DFT results

V4Mo2C3As3 (space group C2/c, #15) was studied in r2SCAN meta-GGA, where its d_NN(V–C) equals 2.05 angstrom, its d_NN(Mo–C) equals 2.12 angstrom and its d_NN(V–As) equals 2.55 angstrom.